DFT results

Q: What does r2SCAN give for Ca2AlVO6 (C2/m, no. 12)?
A: The density is 4.11 g/cm³, the energy above competing phases is 49 meV/atom and the cohesive energy is 6.06 eV/atom.

Q: What does r2SCAN give for Th3MnBi4N2 (P4/nmm, no. 129)?
A: The density is 10.33 g/cm³, the energy above competing phases is 34 meV/atom, the cohesive energy is 5.02 eV/atom and the states at Fermi level is 0.23 per eV per atom.

Task: estimate the r2SCAN result for WMo2Si6 (C222, no. 21).
Answer: density 7.54 g/cm³, energy above competing phases 43 meV/atom, cohesive energy 5.62 eV/atom and states at Fermi level 0.01 per eV per atom

Q: What does r2SCAN+rVV10 give for Pb2PaO4Cl (P4/mmm)?
A: The density is 9.15 g/cm³ and the cohesive energy is 5.78 eV/atom.

Task: estimate the r2SCAN result for TlCu2VS4 (P-42m).
Answer: density 3.89 g/cm³, energy above competing phases 19 meV/atom and cohesive energy 4.00 eV/atom

Task: estimate the r2SCAN result for La2CoGeO6 (P2_1/c, no. 14).
Answer: density 7.05 g/cm³ and cohesive energy 6.07 eV/atom

Q: What does r2SCAN+rVV10 give for Cs2PbFe(CN)6 (Fm-3m, no. 225)?
A: The density is 3.23 g/cm³, the energy above competing phases is 108 meV/atom and the cohesive energy is 5.40 eV/atom.

Task: estimate the r2SCAN+rVV10 result for FeVO3 (C2/m, no. 12).
Answer: density 5.09 g/cm³, energy above competing phases 46 meV/atom, cohesive energy 5.87 eV/atom and states at Fermi level 0.39 per eV per atom

Task: estimate the rev-vdW-DF2 result for Ti2ZnH2 (I4/mmm, no. 139).
Answer: density 5.22 g/cm³, energy above competing phases 27 meV/atom and states at Fermi level 0.66 per eV per atom

Q: What does r2SCAN give for Y3Zr7Si8 (P1, no. 1)?
A: The density is 5.26 g/cm³, the energy above competing phases is 54 meV/atom, the cohesive energy is 5.86 eV/atom and the states at Fermi level is 0.57 per eV per atom.

Task: estimate the r2SCAN result for nickel selenide (P6_3/mmc, no. 194).
Answer: density 7.05 g/cm³, energy above competing phases 38 meV/atom, cohesive energy 3.90 eV/atom and states at Fermi level 0.05 per eV per atom
When NiSe (phase not stated) is measured, the density is 7.2 g/cm³ (300 K) and the cohesive energy is 728 kJ/mol (heats of formation).

Q: What does r2SCAN+rVV10 give for K2AuRhCl6 (Fm-3m, no. 225)?
A: The density is 4.04 g/cm³, the energy above competing phases is 97 meV/atom and the cohesive energy is 3.23 eV/atom.

Task: estimate the r2SCAN result for LuPd (P4/nmm, no. 129).
Answer: density 10.84 g/cm³, cohesive energy 4.98 eV/atom and states at Fermi level 0.622 per eV per atom

Q: What does r2SCAN give for LuFe2 (P6_3/mmc, no. 194)?
A: The density is 10.06 g/cm³, the energy above competing phases is 20 meV/atom, the cohesive energy is 4.60 eV/atom and the states at Fermi level is 0.97 per eV per atom.

Task: estimate the PBEsol result for LiPtGaAl (F-43m, no. 216).
Answer: density 8.97 g/cm³ and states at Fermi level 0.24 per eV per atom

Q: What does r2SCAN+D4 give for Hg3F2 (Cmce, no. 64)?
A: The density is 11.17 g/cm³.

Task: estimate the PBE result for elpasolite cesium sodium gadolinium chloride.
Answer: density 3.33 g/cm³, energy above competing phases -17 meV/atom and cohesive energy 3.66 eV/atom
As measured, it has a density of 3.52 g/cm³.

Task: estimate the r2SCAN result for U4Os7Be6 (Im-3m, no. 229).
Answer: density 15.62 g/cm³, cohesive energy 6.13 eV/atom and states at Fermi level 0.81 per eV per atom

Q: What does r2SCAN+rVV10 give for CaBiO2I (I4mm, no. 107)?
A: The density is 6.44 g/cm³, the energy above competing phases is 11 meV/atom and the cohesive energy is 4.42 eV/atom.

Q: What does r2SCAN give for Y2Pt6Cu11 (R-3m, no. 166)?
A: The density is 12.31 g/cm³, the cohesive energy is 4.92 eV/atom and the states at Fermi level is 0.29 per eV per atom.

Task: estimate the r2SCAN result for Ni2MnAl (Fm-3m).
Answer: density 6.91 g/cm³, energy above competing phases -14 meV/atom, cohesive energy 4.53 eV/atom and states at Fermi level 0.77 per eV per atom

Task: estimate the r2SCAN+rVV10 result for 3R-zirconium dichloride.
Answer: density 4.19 g/cm³, energy above competing phases -103 meV/atom and cohesive energy 4.91 eV/atom

Q: What does r2SCAN+rVV10 give for LiCuO2 (P3m1)?
A: The density is 4.63 g/cm³, the energy above competing phases is 74 meV/atom and the cohesive energy is 4.11 eV/atom.

Q: What does PBE give for Na2MgSi (P6_3/mmc, no. 194)?
A: The density is 1.71 g/cm³ and the cohesive energy is 2.10 eV/atom.